DFT results

Ag3Cu3Sn2 (#187); DFT (PBEsol); minimum optical phonon frequency ω_min at the Γ point (imaginary modes negative) 57.60 cm⁻¹